Formula	Space group	System	Theory	Remark	Substitution energy [eV]
GeSi3C3Sn	#6	As substitutional on Sn, 1-in-4 replacement	PBEsol+D3(BJ)	doubtful: it includes the strain energy of another functional's geometry	0.93
ScSbO4	#15	Se substitutional on O (next to 2 Sb and 1 Sc), 1-in-16 replacement	DFT-r2SCAN	-	4.93
L12 Fe3Ga	#221	Ag substitutional on Fe, 1-in-24 replacement	DFT-HSE06	doubtful: the cells may differ in a second way, such as a distortion that only some of them made, so their differences needn't come from the stated change	0.31
KCdCO3F	#188	Ba substitutional on K, 1-in-6 replacement	DFT (LDA)	doubtful: it includes the strain energy of another functional's geometry	-1.21
Nb4VC5	C2/m	S substituting for C (next to 4 Nb and 2 V), 1 in 15	DFT-r2SCAN	-	-0.03
HfZrSe2Te2	P3m1	Sc substituting for Zr (site 1 of 2), 1 in 6	HSE06+D3(BJ)	-	-0.28
Y2Pd2In	#127	Ni substitutional on Pd, 1-in-12 replacement	DFT-r2SCAN	-	1.12
Ba3In2P4	C2/c	Ga substituting for In, 1 in 8	DFT-PBEsol	-	-0.16
IrAl2O6	#136	Zn substitutional on Al, 1-in-8 replacement	DFT-PBEsol	-	5.40
PtZn3	#221	Co substitutional on Pt, 1-in-8 replacement	r2SCAN+rVV10	-	1.74
hexagonal Ta2N	#162	Mo substitutional on Ta, 1-in-18 replacement	DFT-r2SCAN	-	1.06
SrSi6	#63	Al substitutional on Si (site 2 of 3), 1-in-36 replacement	DFT-HSE06	doubtful: it includes the strain energy of another functional's geometry	-0.35
CoCuAl	#216	Li substitutional on Cu, 1-in-16 replacement	DFT-PBEsol	doubtful: the cells may be in different spin or electronic states, so their differences needn't come from the stated change	0.81
Zr2InC	R-3m	Mg substituting for In, 1 in 7	DFT-PBEsol	-	0.95
PtS	#84	Mo substitutional on Pt (site 3 of 3), 1-in-16 replacement	MACE-MPA-0 (machine-learned potential)	-	1.07
Ba4Ti3O10	#42	vanadium substitutional on Ti (site 1 of 2), 1-in-6 replacement	DFT-PBEsol	-	2.37
Ca2Ir4InGe3	#21	Co substitutional on Ir (site 1 of 3), 1-in-12 replacement	SevenNet-l3i5 (machine-learned potential)	-	0.59
ZrMoN2	#62	O substitutional on N (next to 3 Mo and 3 Zr), 1-in-16 replacement	DFT-HSE06	-	-1.22
Zr3Nb2MoN6	#156	Ti substitutional on Nb (site 2 of 2), 1-in-8 replacement	r2SCAN+SOC	doubtful: it includes the strain energy of another functional's geometry	-0.95
B11 TiAg	#129	Hf substitutional on Ti, 1-in-16 replacement	MACE-MPA-0 (machine-learned potential)	-	0.01
Mo2CrMn3	#166	Ni substitutional on Cr, 1-in-4 replacement	BLYP	doubtful: it includes the strain energy of another functional's geometry	0.06
δ-Pd2Al3	-	Li substitutional on Al (11-fold site), 1-in-18 replacement	DFT-r2SCAN	doubtful	0.82
NbVO5	#62	In substitutional on vanadium, 1-in-4 replacement	BEEF-vdW	doubtful: it includes the strain energy of another functional's geometry	7.74
Sb2AsS2	C2/m	Pd substituting for S (3-fold site), 1 in 12	DFT-HSE06	doubtful: it includes the strain energy of another functional's geometry	0.56
In3Al3P2As4	P3m1	Si substituting for P (next to 4 Al), 1 in 6	PET-OMat-S (machine-learned potential)	-	1.76
Mg4La2IrRh	#38	Ca substitutional on Mg (next to 2 Ir, 5 La, 4 Mg and 1 Rh), 1-in-12 replacement	r2SCAN+SOC	doubtful: it includes the strain energy of another functional's geometry	0.52
antiperovskite Ba3SnO	-	Ge substitutional on Sn, 1-in-7 replacement	PET-MAD-S 1.6 (machine-learned potential)	-	0.80
Ag5Se4	#87	Cu substitutional on Ag (6-fold site), 1-in-15 replacement	DFT-HSE06	doubtful: it includes the strain energy of another functional's geometry	-0.19
SnGe3SeTe3	Pm	Cu substituting for Sn, 1 in 4	DFT-PBEsol	-	0.88
ordered LaIn0.2Al0.8	#123	Pb substitutional on Al (site 2 of 2), 1-in-16 replacement	vdW-DF-cx	doubtful: it includes the strain energy of another functional's geometry	-0.33
Bi2Sb2S3	#166	Sn substitutional on Sb, 1-in-8 replacement	DFT (LDA)	-	0.46
thortveitite (Sc2Si2O7)	#12	Ru substitutional on Si, 1-in-8 replacement	DFT-HSE06	-	7.22